Computed values

silver aluminate in R-3m by PET-OMAD-S (machine-learned potential) -> volume of the conventional unit cell (hexagonal axes, 12 atoms) 124.6 Å³
Ta₈Hg in I4/mmm by HSE03 -> volume of the conventional unit cell 329.2 Å³, number of atoms in the cell 18
CuPt-ordered Ga2SbAs in R3m by DFT (LDA) -> volume of the unit cell (hexagonal axes) 300.2 Å³, number of atoms in the cell 12
SbTaCl₈ in P2 by DFT (LDA) -> cell volume V 260.1 Å³, number of formula units Z 1